Computed values

cubic AlCrRuV in F-43m by r²SCAN -> permittivity at 633 nm (ε1) 13, permittivity at 633 nm (ε2) 22
orthorhombic Al27Fe7N34 in C222 by r²SCAN -> shear modulus 112 GPa, Young's modulus 284 GPa